When LiReO4 (001) in P-1 (outermost layer 3 O, subsurface Li) is calculated with r2SCAN, the surface energy per unit area is 0.17 J m⁻². We ran r2SCAN on CaMg3Cu8 in R3m and found that its width of the hyperbolic region is 0.00 eV and its average interband dielectric loss factor ε″ over the 800–2500 nm band is 41. We ran r2SCAN on Ti3NbZn2 in P4/mmm and found that its heat of formation is -0.15 eV per atom. We ran r2SCAN on Sb substituting for Se in SrGa2Se2Te2 in Cccm (1 in 8) and found that its substitutional energy is 2.25 eV. We ran HSE06 on GaRh3O6 in R-3 and found that its theoretical direct band gap is 3.17 eV. We ran r2SCAN with HSE06 band edges on V_Sr in BaSr2O3 in Immm (remark: further charges may be stable) and found that its ε(−/2−) − E_v is 0.89 eV and its E_c − ε(−/2−) is 3.04 eV. When C on N's site in orthorhombic ZnSiN2 in Pna21 (site 4a at 0.11 0.15 0.41) is calculated with HSE06, the ε(+/0) − E_v is 0.63 eV, the E_c − ε(+/0) is 4.20 eV, the ε(0/−) − E_v is 1.69 eV and the E_c − ε(0/−) is 3.15 eV. We ran r2SCAN on V2CrMn in F-43m and found that its average Bader volume per V atom is 11.8 Å^3, its average Bader volume per Cr atom is 13.4 Å^3 and its average Bader volume per Mn atom is 14.7 Å^3.